Calculated properties

With r2SCAN+rVV10, we obtain for VSbTe4 (space group C2/m) an energy above the ground-state hull of 88 meV atom⁻¹, a cohesive energy of 3.20 eV/atom, a DOS(E_F) of 0.37 per eV per atom, a bare Sommerfeld coefficient of 5.28 mJ/(mol K²), a mass per unit volume of 6.31 g/cm3 and a formation energy with SOC of -0.240 eV/atom.

With r2SCAN, we obtain for CaAg2InF8 (space group P2/m) an energy above the ground-state hull of 42 meV atom⁻¹, a cohesive energy of 3.93 eV/atom, a DOS(E_F) of 0.25 per eV per atom, a bare Sommerfeld coefficient of 7.1 mJ/(mol K²) and a mass per unit volume of 5.43 g/cm3.

Calculations on cubic MgCuSn (space group F-43m) with r2SCAN yield an energy above the ground-state hull of 0.0 meV atom⁻¹, a cohesive energy of 3.14 eV/atom, a DOS(E_F) of 0.33 per eV per atom, a bare Sommerfeld coefficient of 2.31 mJ/(mol K²), a mass per unit volume of 5.82 g/cm3 and a formation energy with SOC of -0.189 eV/atom.

With r2SCAN+rVV10, we obtain for hexagonal Y6VBi2 (space group P-62m) an energy above the ground-state hull of 15 meV atom⁻¹, a cohesive energy of 4.52 eV/atom, a DOS(E_F) of 0.53 per eV per atom, a bare Sommerfeld coefficient of 11.34 mJ/(mol K²), a mass per unit volume of 6.36 g/cm3 and a formation energy with SOC of -0.495 eV/atom.

Calculations on orthorhombic CoNi3Se2S2 (space group Cmm2) with PBEsol+DMFT yield a Sommerfeld parameter γ of 25.448 mJ/(mol K²).

With r2SCAN, we obtain for UGe2 (space group Cmmm) an energy above the ground-state hull of 0.0 meV atom⁻¹, a cohesive energy of 4.81 eV/atom, a DOS(E_F) of 0.54 per eV per atom, a bare Sommerfeld coefficient of 3.84 mJ/(mol K²), a mass per unit volume of 9.99 g/cm3 and a formation energy with SOC of -0.412 eV/atom. In experiments on it, the Sommerfeld coefficient is 35.1 mJ/(mol K²) (ferromagnetic state, ambient pressure) and the formation enthalpy is -20.9 kcal/mol (298 K).

With PBEsol+DMFT, we obtain for LaMoN2 (space group R-3m) a Sommerfeld parameter γ of 5.608 mJ/(mol K²).

Calculations on orthorhombic Sr2LaNbN4 (space group Pmn21) with r2SCAN yield an isochoric molar heat capacity at 50 K of 38.4 J/(mol K), an isochoric molar heat capacity at 100 K of 84.0 J/(mol K), an isochoric molar heat capacity at 200 K of 136.8 J/(mol K), an isochoric molar heat capacity at 298 K of 162.4 J/(mol K), an isochoric molar heat capacity at 600 K of 188.0 J/(mol K) and an isochoric molar heat capacity at 1000 K of 195.2 J/(mol K).